Calculated properties

Within r²SCAN, Ti2Si [P-62m] is found to have a dω/dP of the highest-frequency phonon of 3.3 cm-1/GPa, a γ_i of the highest-frequency mode of 1.02, a γ_min for phonon modes with ω ≥ 50 cm-1 of 0.6 and a B_0 of 145 GPa. Rb2PoBr2Cl4 [I4/m] was studied in r²SCAN+rVV10, where its E_hull equals 0.0 meV per atom, its cohesive energy E_c equals 2.88 eV per atom, its volumetric mass density equals 3.95 g/cm^3 and its formation energy per atom including spin-orbit coupling equals -1.454 eV per atom.